First-principles data

HfTi₂NiRh₂Al₃ (#38) by DFT-r2SCAN => Rh-site Vzz 14.3 ×10²¹ V/m², EFG asymmetry parameter η at the Rh site 0.11
Li₆Fe₂O₇ (#2) by r2SCAN+U => Fe-site Vzz 1.90 ×10²¹ V/m², EFG asymmetry parameter η at the Fe site 0.58
MgRhF₅ (#15) by DFT-r2SCAN => Mg-site Vzz 1.54 ×10²¹ V/m², EFG asymmetry parameter η at the Mg site 0.05, unsigned quadrupole coupling constant (QCC) of Mg 7.40 MHz, highest NQR transition frequency for Mg 2.22 MHz, Rh-site Vzz -7.01 ×10²¹ V/m², EFG asymmetry parameter η at the Rh site 0.69
UPtIn (#189) by DFT-r2SCAN => In-site Vzz 5.48 ×10²¹ V/m², EFG asymmetry parameter η at the In site 0.74, unsigned quadrupole coupling constant (QCC) of In 102 MHz, highest NQR transition frequency for In 16.3 MHz
PbNiCr₂O₈ (#164) by r2SCAN+U => Pb-site Vzz -28.6 ×10²¹ V/m², EFG asymmetry parameter η at the Pb site 0.00, Ni-site Vzz -0.158 ×10²¹ V/m², EFG asymmetry parameter η at the Ni site 0.00, unsigned quadrupole coupling constant (QCC) of Ni 0.620 MHz, highest NQR transition frequency for Ni 0.310 MHz
ZnGe₂F₆ (#15) by r2SCAN+rVV10 => Zn-site Vzz 3.10 ×10²¹ V/m², EFG asymmetry parameter η at the Zn site 0.89, unsigned quadrupole coupling constant (QCC) of Zn 9.16 MHz, highest NQR transition frequency for Zn 2.47 MHz, Ge-site Vzz -21.2 ×10²¹ V/m², EFG asymmetry parameter η at the Ge site 0.39
NiAu₂InO₆ (#15) by r2SCAN+U => Ni-site Vzz 2.02 ×10²¹ V/m², unsigned quadrupole coupling constant (QCC) of Ni 7.93 MHz, highest NQR transition frequency for Ni 4.00 MHz, In-site Vzz 14.2 ×10²¹ V/m², EFG asymmetry parameter η at the In site 0.31
Mn2SiO3(OH)2·H2O (Pca21) by r2SCAN+U+rVV10 => Si-site Vzz -3.47 ×10²¹ V/m², EFG asymmetry parameter η at the Si site 0.40
Cu₂CoSiS₄ (#31) by DFT-r2SCAN => Cu-site Vzz -1.79 ×10²¹ V/m², EFG asymmetry parameter η at the Cu site 0.57, unsigned quadrupole coupling constant (QCC) of Cu 9.52 MHz, highest NQR transition frequency for Cu 5.01 MHz, Co-site Vzz 2.62 ×10²¹ V/m², EFG asymmetry parameter η at the Co site 0.35
Pr2HfS5 (Pnma) by DFT-r2SCAN => Hf-site Vzz -12.2 ×10²¹ V/m², EFG asymmetry parameter η at the Hf site 0.92, unsigned quadrupole coupling constant (QCC) of Hf 994 MHz, highest NQR transition frequency for Hf 194 MHz
Ca₃N₂ (calcium nitride) (#60) by DFT-r2SCAN => N-site Vzz 1.75 ×10²¹ V/m², EFG asymmetry parameter η at the N site 0.18, unsigned quadrupole coupling constant (QCC) of N 0.865 MHz, highest NQR transition frequency for N 0.687 MHz
TiCr₃Ge₂C₂ (#156) by DFT-r2SCAN => Ti-site Vzz 0.68 ×10²¹ V/m², EFG asymmetry parameter η at the Ti site 0.00, unsigned quadrupole coupling constant (QCC) of Ti 4.08 MHz, highest NQR transition frequency for Ti 0.874 MHz
Sr₂PbHfO₆ (#14) by DFT-r2SCAN => Sr-site Vzz -4.86 ×10²¹ V/m², EFG asymmetry parameter η at the Sr site 0.35, unsigned quadrupole coupling constant (QCC) of Sr 35.8 MHz, highest NQR transition frequency for Sr 5.91 MHz, Pb-site Vzz 2.77 ×10²¹ V/m², EFG asymmetry parameter η at the Pb site 0.69
Ti₄ZnGeN₂ (#187) by DFT-r2SCAN => Zn-site Vzz -9.31 ×10²¹ V/m², EFG asymmetry parameter η at the Zn site 0.00, unsigned quadrupole coupling constant (QCC) of Zn 27.5 MHz, highest NQR transition frequency for Zn 8.24 MHz, Ge-site Vzz -19.7 ×10²¹ V/m², EFG asymmetry parameter η at the Ge site 0.00
Ba₂Pd₄ZnGe₃ (#115) by DFT-r2SCAN => Ba-site Vzz 3.36 ×10²¹ V/m², EFG asymmetry parameter η at the Ba site 0.51, unsigned quadrupole coupling constant (QCC) of Ba 19.2 MHz, highest NQR transition frequency for Ba 9.98 MHz, Zn-site Vzz 4.00 ×10²¹ V/m², EFG asymmetry parameter η at the Zn site 0.00
TaW₂Se₂S₄ (#156) by r2SCAN+rVV10 => Ta-site Vzz -16.9 ×10²¹ V/m², EFG asymmetry parameter η at the Ta site 0.00, unsigned quadrupole coupling constant (QCC) of Ta 1295 MHz, highest NQR transition frequency for Ta 278 MHz